{"formula": "TiPt2Se5Te", "sg": "Cm", "case": "at 1.5 GPa", "xc": "TPSS", "near-Fermi-level density of states (DOS, window half-width ≈ 0.2 eV) [states/eV per atom]": 0.173}
{"formula": "Ta2CrFeRu2", "sg": "C2/m", "xc": "DFT (PBEsol)", "near-Fermi-level density of states (DOS, window half-width ≈ 0.2 eV) [states/eV per atom]": 1.035, "spin polarisation near the Fermi level [%]": -13.03, "maximum atom-resolved spin moment [μB]": 1.287}
{"formula": "Zr2Sn(101) surface", "sg": "I4/mcm", "case": "8.7 Å film", "xc": "v2-sregTM", "near-Fermi-level density of states (DOS, window half-width ≈ 0.2 eV) [states/eV per atom]": 0.880}
{"formula": "V5Pt", "sg": "Cmmm", "xc": "r2SCAN+rVV10", "near-Fermi-level density of states (DOS, window half-width ≈ 0.2 eV) [states/eV per atom]": 0.793}
{"formula": "Fe2Co3Pd4", "sg": "C2/m", "xc": "HSE06 hybrid DFT", "near-Fermi-level density of states (DOS, window half-width ≈ 0.2 eV) [states/eV per atom]": 0.329, "spin polarisation near the Fermi level [%]": -40.43, "maximum atom-resolved spin moment [μB]": 3.515}
{"formula": "Ta2TiSi2C5", "sg": "P3m1", "case": "-4.5% biaxial strain in the (11-20) plane", "xc": "r2SCAN meta-GGA", "near-Fermi-level density of states (DOS, window half-width ≈ 0.2 eV) [states/eV per atom]": 0.211, "strain energy [meV per atom]": 59.08, "mean in-plane stress (negative in compression) [GPa]": -15.49}
{"formula": "Ta3Nb2W", "sg": "Cmmm", "xc": "HSE06 hybrid DFT", "near-Fermi-level density of states (DOS, window half-width ≈ 0.2 eV) [states/eV per atom]": 0.968}
{"formula": "W2Ti", "sg": "Cmmm", "xc": "OFR2", "near-Fermi-level density of states (DOS, window half-width ≈ 0.2 eV) [states/eV per atom]": 1.133}
{"formula": "NbNiAg", "sg": "P63/mmc", "xc": "DFT (PBEsol)", "near-Fermi-level density of states (DOS, window half-width ≈ 0.2 eV) [states/eV per atom]": 0.848}
{"formula": "Pd3TeSe5", "sg": "P3m1", "case": "on the lattice of Pt3TeSe5", "xc": "HSE06+D3(BJ)", "near-Fermi-level density of states (DOS, window half-width ≈ 0.2 eV) [states/eV per atom]": 0.331}
{"formula": "CoAuCu4Sn6(100) surface", "sg": "C2/m", "case": "18.7 Å film", "xc": "HSE06 hybrid DFT", "near-Fermi-level density of states (DOS, window half-width ≈ 0.2 eV) [states/eV per atom]": 0.366}
{"formula": "SrPbP", "sg": "P4/nmm", "xc": "OFR2", "near-Fermi-level density of states (DOS, window half-width ≈ 0.2 eV) [states/eV per atom]": 0.263}